DFT results

r2SCAN run on Ag₂F₈HgRh (No. 10) finished: T_Curie = 64 K, T_ord (mean field) = 89 K, Weiss temperature = 89 K, energy span of the magnon dispersion = 74 meV
r2SCAN run on Cu₃LaNi₄O₁₂ (No. 204) finished: T_Curie = 424 K, T_ord (mean field) = 635 K, Weiss temperature = 635 K, energy span of the magnon dispersion = 723 meV
r2SCAN run on Co₂PdY₆ (No. 71) finished: T_Curie = 215 K, T_ord (mean field) = 527 K
r2SCAN run on F₆HgRu (No. 2) finished: T_Curie = 7.0 K, T_ord (mean field) = 10 K, Weiss temperature = 10 K, energy span of the magnon dispersion = 4.9 meV, spin-wave stiffness = 11 meV Å², A_exch = 0.08 pJ/m
r2SCAN run on Br₈NaV₃ (No. 166) finished: T_Curie = 93 K
r2SCAN run on Mg₃NiY₄ (No. 123) finished: T_Curie = 31 K, T_ord (mean field) = 51 K, Weiss temperature = 51 K, energy span of the magnon dispersion = 254 meV
r2SCAN+rVV10 run on C₆H₁₀MnN₈O (No. 2) finished: T_Curie = 80 K, T_ord (mean field) = 184 K, Weiss temperature = -191 K
r2SCAN+rVV10 run on CdCl₆CsRu (No. 5) finished: T_Curie = 3.7 K, T_ord (mean field) = 8.6 K, Weiss temperature = 8.6 K, energy span of the magnon dispersion = 8.4 meV
r2SCAN run on Cr₂MnS₂Se₂ (No. 216) finished: T_Curie = 151 K, T_ord (mean field) = 268 K, Weiss temperature = 120 K, energy span of the magnon dispersion = 60 meV, spin-wave stiffness = 77 meV Å², A_exch = 1.3 pJ/m; vs measured: Cr2MnS2Se2 (spinel, Fd-3m): Curie temperature = 56 K, Curie-Weiss temperature = 50 K (inverse susceptibility extrapolation)
r2SCAN run on O₆PtSr₂Zn (No. 87) finished: T_Curie = 177 K, T_ord (mean field) = 235 K, Weiss temperature = 235 K, energy span of the magnon dispersion = 108 meV
r2SCAN run on V4Cr3Rh (P4/mmm) finished: T_Curie = 1300 K, T_ord (mean field) = 1910 K, Weiss temperature = -4440 K, energy span of the magnon dispersion = 800 meV
r2SCAN run on CoO₃PScSr₂ (No. 129) finished: T_Curie = 114 K, T_ord (mean field) = 163 K, Weiss temperature = 163 K, energy span of the magnon dispersion = 203 meV; vs measured: Curie-Weiss temperature = 6.8 K (polycrystal, Curie-Weiss fit)